| crystal | symmetry | theory | mean distance d_avg of the 13 nearest atoms from the Zn site [Å] |
|---|---|---|---|
| monoclinic Au₂AgCu₂Zn₂ | C2/m, #12 | DFT-r2SCAN | 2.756 |